We ran PBEsol on Pb₃Hg₃S₄Te₂ (No. 156) and found that its volume of the conventional unit cell is 398.1 Å³ and its number of atoms in the cell is 12.

We ran PBEsol on In₅PAs₄ (No. 119) and found that its volume of the conventional unit cell (20 atoms) is 553.7 Å³.

When La2MgPd4As3 (P-4m2) is calculated with r²SCAN, the volume of the conventional unit cell is 198.0 Å³ and the number of formula units Z is 1.

We ran PET-OMat-S (machine-learned potential) on Hf₄In₂BO (No. 164) and found that its volume of the conventional unit cell is 145.9 Å³, its number of formula units Z is 1 and its volume per atom is 18.24 Å³.

When Sr₂Au₃Ga (No. 25) is calculated with HSE06, the volume of the conventional unit cell is 154.9 Å³ and the number of atoms in the cell is 6.

We ran r2SCAN+rVV10 on Ba₃Rh₂Bi₄ (No. 12) and found that its volume of the conventional unit cell is 563.8 Å³ and its number of atoms in the cell is 18.

When K₆O₂ClBr (No. 65) is calculated with r²SCAN, the volume of the conventional unit cell is 548.3 Å³ and the number of formula units Z is 2.

We ran WC on tungsten(IV) selenide (WSe₂) (No. 136) and found that its volume of the conventional unit cell is 126.1 Å³ and its number of atoms in the cell is 6.